Calculated properties

r²SCAN gives ScRhPtAu (Pmmm) an interband ε2 (0.5 eV) of 45, an interband ε2 (0.75 eV) of 26, an interband ε2 (1 eV) of 22, an interband ε2 (1.25 eV) of 19, an interband ε2 (1.5 eV) of 15 and an interband ε2 (2 eV) of 33.
r2SCAN+rVV10 gives Y4MgTe5 (I4/m) an interband ε2 (3 eV) of 2.7 and an interband ε2 (5 eV) of 9.3.
r2SCAN+rVV10 gives antiperovskite La3AlN an interband ε2 (0.5 eV) of 3.2, an interband ε2 (0.75 eV) of 16, an interband ε2 (1 eV) of 22, an interband ε2 (1.25 eV) of 24, an interband ε2 (1.5 eV) of 40 and an interband ε2 (2 eV) of 16.
r²SCAN gives AuInAs2 (P2/m) an interband ε2 (3 eV) of 14 and an interband ε2 (5 eV) of 4.9.
r2SCAN+rVV10 gives LaPd3Bi3 (P6_3/m) an interband ε2 (3 eV) of 14 and an interband ε2 (5 eV) of 8.4.
r²SCAN predicts that ScNiGa2 (Cmcm) has an interband ε2 (0.5 eV) of 39, an interband ε2 (0.75 eV) of 26, an interband ε2 (1 eV) of 19, an interband ε2 (1.25 eV) of 23, an interband ε2 (1.5 eV) of 29 and an interband ε2 (2 eV) of 19.
r²SCAN predicts that Hf3Nb2In3 (Immm) has an interband ε2 (0.5 eV) of 62, an interband ε2 (0.75 eV) of 48, an interband ε2 (1 eV) of 38, an interband ε2 (1.25 eV) of 28, an interband ε2 (1.5 eV) of 26 and an interband ε2 (2 eV) of 28.
r²SCAN gives ordered Hf0.5Ti0.5NiCuGa (P-4m2) an interband ε2 (0.5 eV) of 10, an interband ε2 (0.75 eV) of 32, an interband ε2 (1 eV) of 42, an interband ε2 (1.25 eV) of 32, an interband ε2 (1.5 eV) of 23 and an interband ε2 (2 eV) of 14.
r²SCAN predicts that Y6GeSi2S3 (C2/m) has an interband ε2 (3 eV) of 7.8 and an interband ε2 (5 eV) of 6.8.
r2SCAN+rVV10 predicts that La5AuSe4 (Immm) has an interband ε2 (0.5 eV) of 50, an interband ε2 (0.75 eV) of 43, an interband ε2 (1 eV) of 27, an interband ε2 (1.25 eV) of 13, an interband ε2 (1.5 eV) of 8.9 and an interband ε2 (2 eV) of 3.4.
r²SCAN gives Ag2Au5Al (Pbam) an interband ε2 (0.5 eV) of 148, an interband ε2 (0.75 eV) of 55, an interband ε2 (1 eV) of 29, an interband ε2 (1.25 eV) of 15, an interband ε2 (1.5 eV) of 11 and an interband ε2 (2 eV) of 9.0.
r²SCAN gives Sc5PdGa2 (I4/mcm) an interband ε2 (0.5 eV) of 82, an interband ε2 (0.75 eV) of 55, an interband ε2 (1 eV) of 39, an interband ε2 (1.25 eV) of 32, an interband ε2 (1.5 eV) of 25 and an interband ε2 (2 eV) of 13.